Within r2SCAN+rVV10, Sr5As2OSe (space group Cmc21) is found to have a vibrational entropy (50 K) of 48.6 J/(mol K), a vibrational entropy (100 K) of 137.7 J/(mol K), a vibrational entropy (200 K) of 265.5 J/(mol K), a vibrational entropy (298 K) of 349.2 J/(mol K), a vibrational entropy (600 K) of 502.2 J/(mol K) and a vibrational entropy (1000 K) of 615.6 J/(mol K).
Mg2VTaN4 (space group P2/m) was studied in PBEsol+DMFT, where its electronic heat capacity coefficient γ equals 31.888 mJ/(mol K²).
Within r2SCAN, PtPd4La (space group Cmmm, #65) is found to have an energy above hull of 0.0 meV/atom, a cohesive energy of 4.99 eV/atom, a states at Fermi level of 0.77 per eV per atom, an unenhanced Sommerfeld coefficient of 10.92 mJ/(mol K²), a density of 11.4 g/cm³ and a formation energy with spin-orbit coupling of -0.651 eV/atom.
Hf3CrTe8 (space group R-3m, #166) was studied in r2SCAN+rVV10, where its energy above hull equals 26 meV/atom, its cohesive energy equals 4.46 eV/atom, its states at Fermi level equals 0.23 per eV per atom, its unenhanced Sommerfeld coefficient equals 6.6 mJ/(mol K²), its density equals 7.30 g/cm³ and its formation energy with spin-orbit coupling equals -0.810 eV/atom.